Simulation summary

At the GGA-PBEsol level, CaCu5-type SrPt5 (+2.4% (10-10) biaxial strain) (remark: without LO-TO splitting) shows a highest-frequency Γ mode without LO–TO splitting of 212 cm-1.
According to r²SCAN, tetragonal GaAl2N3 (space group P4/nmm, No. 129) has a lowest optical-branch frequency at the BZ center (negative for an imaginary mode) of 152.7 cm-1, a lattice thermal conductivity at 300 K, averaged over x, y and z of 22.09 W m⁻¹ K⁻¹, a basal-plane (⊥ c) lattice thermal conductivity at T = 300 K of 25.15 W m⁻¹ K⁻¹, a phonon thermal conductivity along the c-axis at 300 K of 15.98 W m⁻¹ K⁻¹ and a directionally averaged lattice thermal conductivity at 300 K without isotope scattering of 22.21 W m⁻¹ K⁻¹.
According to r²SCAN, the (001) surface of Ta5Nb4Fe (space group P4/mmm) (ending in Ta over Nb, Ta, Nb and Ta) has an E_vac − E_F of 3.7 eV.
According to r2SCAN with HSE06 band edges, the V_S defect in monoclinic gallium(III) sulfide (space group Cc, No. 9) (4a (0.2, 0.09, 0.63)) has a zero-phonon line (ZPL) for electron capture at q = +2 of 1.95 eV, a relaxation energy for electron capture in charge state +2 of 1.26 eV, an average phonon energy for electron capture in charge state +2 of 13 meV, a lower bound on the electron–phonon coupling strength (Huang–Rhys S) for electron capture at defect charge +2 of 99.8, a classical energy barrier to non-radiative electron capture by the defect in charge state +2 of 0.09 eV and a luminescence band maximum for radiative capture of an electron by the defect with charge +2 of 0.69 eV.
At the r²SCAN level, hexagonal ScNiIn (space group P-62m, No. 189) shows a wavelength of the dip in R(λ) of 700 nm and a reflectance at the dip of 52 %.
At the r²SCAN level, monoclinic Sr3Au2Sn2 (space group C2/m, No. 12) shows a C46 of 1.9 GPa.
According to r²SCAN, orthorhombic Y5B (space group Pmmn, No. 59) has a theoretical density of 4.43 g/cm3, an energy above the lowest-energy combination of other phases of 21 meV atom⁻¹, a cohesive energy of 4.60 eV/atom and a density of states at the Fermi level of 0.75 per eV per atom.
At the r²SCAN level, trigonal MnFe5Ge3 (space group P-31m, No. 162) shows a 4p-projected electron count per Ge site in the occupied bands of 3.2 and a Ge 4p-band center vs. E_F (occupied states) of -4.52 eV.
At the r²SCAN level, BaCaRu2Si2 (space group P4mm) shows a 5p-projected electron count per Ba site in the occupied bands of 6.0, a Ba 5p-band center vs. E_F (occupied states) of -13.73 eV, a 4d-projected electron count per Ru site in the occupied bands of 7.7, a Ru 4d-band center vs. E_F (occupied states) of -2.35 eV, a 3p-projected electron count per Si site in the occupied bands of 3.1 and a Si 3p-band center vs. E_F (occupied states) of -2.98 eV.
According to TASK, monoclinic Fe2Pt2Al (space group C2/m, No. 12) has a DOS within ~0.2 eV of E_F of 0.498 states/eV per atom, a spin polarization ratio near the Fermi energy of -41.28 % and a maximum atom-resolved spin moment of 3.171 Bohr magnetons.
According to r2SCAN+rVV10, rhombohedral Rb4BeAs2 (space group R-3m, No. 166) has a mean atomic volume of 38 Å³/atom.
According to r2SCAN+rVV10, triclinic Cu2HgI5 (space group P1, No. 1) has a mean atomic volume of 34 Å³/atom.
According to r2SCAN+U shifted to the HSE06 gap, rhombohedral PbMn2SnO6 (space group R3, No. 146) has a calculated absorption edge offset above E_g of 0.15 eV, an optical absorption edge at 10 μm⁻¹ (direct transitions only) of 1.91 eV, an α at 589 nm (direct transitions only) of 20 per μm and a limiting efficiency of a 0.5-micrometre-thick solar cell based on the direct absorption spectrum of 25.3 %.
According to r²SCAN, hexagonal CaLaNi4Pt6 (space group P6/mmm, No. 191) has a theoretical density of 13.19 g/cm3, an energy above the lowest-energy combination of other phases of 34 meV atom⁻¹, a cohesive energy of 5.50 eV/atom and a density of states at the Fermi level of 0.68 per eV per atom.
According to r2SCAN+U, monoclinic Y2NiGeO6 (space group P21/c, No. 14) has a θ_CW of -12 K.
According to r²SCAN, hexagonal SrPd6SiAs3 (space group P-6m2, No. 187) has an interband contribution to ε_2 at 3 eV of 9.9 and an interband contribution to ε_2 at 5 eV of 6.7.
At the HSE level, trigonal KEu2Br6 (space group P-31m, No. 162) shows a calculated band gap in one spin channel of 6.09 eV.
According to r²SCAN, tetragonal BaAu2F8 (space group I-4, No. 82) has a calculated minimum direct band gap of 3.11 eV and a calculated electronic band gap E_g with SOC included of 2.89 eV.
At the r2SCAN + spin-orbit coupling level, hole transport in tetragonal Ba4SrAu2O8 (space group I4/mmm, No. 139) shows a Seebeck coefficient at 300 K and a carrier concentration of 1e+18 cm⁻³ of 630 μV K⁻¹, a Seebeck coefficient at 300 K and a carrier concentration of 1e+19 cm⁻³ of 432 μV K⁻¹, a Seebeck coefficient at 300 K and a carrier concentration of 1e+20 cm⁻³ of 242 μV K⁻¹ and a Seebeck coefficient at 300 K and a carrier concentration of 1e+21 cm⁻³ of 94 μV K⁻¹.
According to r²SCAN, monoclinic Pr3AsS5Cl2 (space group Cc, No. 9) has a largest phonon frequency in the Brillouin zone of 371 cm-1, a highest zone-centre LO frequency of 371 cm-1, a ⟨ω_ph⟩ of 178 cm-1, a Debye temperature Θ_D based on the mean phonon frequency ⟨ω⟩ of 342 K, a maximum phonon gap width Δω_max of 14 cm-1 and a ZPE of 33.2 meV atom⁻¹.
At the r²SCAN level, C14 TaV2 shows a reflectance at 450 nm of 62 %, a reflectance at 550 nm of 64 %, a reflectance at 633 nm of 61 % and a reflectance at 650 nm of 61 %.
At the LAK level, trigonal Hf3SnSe7Te (space group P3m1, No. 156) (+0.8% (0001) biaxial strain) (remark: doubtful: the average over energy may be far from the value at the Fermi level itself, and can even change the other way) shows a DOS within ~0.4 eV of E_F of 0.143 states/eV per atom.
At the r²SCAN level, tetragonal CaSe2 (space group I4/mcm, No. 140) shows a largest phonon frequency in the Brillouin zone of 272 cm-1, a ⟨ω_ph⟩ of 143 cm-1, a Debye temperature Θ_D based on the mean phonon frequency ⟨ω⟩ of 274 K, a maximum phonon gap width Δω_max of 14 cm-1, a ZPE of 26.6 meV atom⁻¹ and a constant-volume specific heat capacity at 298 K of 0.361 kJ/(kg K).
At the r²SCAN level, hexagonal Zn2Sn3O8 (space group P63mc, No. 186) (T/K = 300) shows a median mean free path of heat-carrying phonons of 80 nm, a median v_g (heat carriers) of 3.0 km s⁻¹ and a median heat-carrier lifetime of 18 ps.
At the r2SCAN+rVV10 level, tetragonal NpTe2 (space group P4/nmm, No. 129) shows a Te 5p-band center vs. E_F (occupied states) of -3.31 eV.
According to RPA@r2SCAN, cubic MgZrCuZn (space group F-43m, No. 216) has an enthalpy of formation of -0.2 eV/atom.
At the r2SCAN+U level, triclinic FeSnF6 (space group P-1, No. 2) (T/K = 300) shows a cutoff frequency for 50% of the phonon heat transport in 100 nm grains of 64 cm-1 and a cutoff frequency for 90% of the phonon heat transport in 100 nm grains of 241 cm-1.
At the r2SCAN+rVV10 level, hexagonal AlN(10-10) deposited on cubic BaS(100) shows an ideal work of separation (W_sep) of 0.758 J m-2, a smallest cross-interface atomic separation of 2.47 angstrom and an interface dipole Δ of 1.74 eV.
At the r2SCAN+rVV10 level, a-Zr0.57Ta0.43O2.215 (remark: a learned potential made the glass; this method failed its lab check; its conductivities tend to be low) shows an Allen-Feldman thermal conductivity at 100 K of 0.414 W m⁻¹ K⁻¹, an Allen-Feldman thermal conductivity at 150 K of 0.582 W m⁻¹ K⁻¹, an Allen-Feldman thermal conductivity at 200 K of 0.706 W m⁻¹ K⁻¹, an Allen-Feldman thermal conductivity at 250 K of 0.796 W m⁻¹ K⁻¹, an Allen-Feldman thermal conductivity at 400 K of 0.944 W m⁻¹ K⁻¹ and an Allen-Feldman thermal conductivity at 500 K of 0.990 W m⁻¹ K⁻¹.
At the r²SCAN level, trigonal HfZrN (space group P3m1, No. 156) (without spin polarization) shows a rigidity modulus of 83.7 GPa and a Young's modulus of 216 GPa.
At the r²SCAN level, trigonal EuIr2P2 (space group P3221, No. 154) (T/K = 600) shows a lattice contribution to the thermal conductivity along a within one grain of size 100 nm of 1.6 W m⁻¹ K⁻¹, a lattice thermal conductivity along the b axis within a single 100 nm grain of 1.6 W m⁻¹ K⁻¹ and a c-axis lattice thermal conductivity of a single 100 nm grain of 2.9 W m⁻¹ K⁻¹.
According to GGA-PBEsol, tetragonal ordered SrCuSc0.75Al0.25N (space group I4mm, No. 107) has a mean atomic volume of 19 Å³/atom.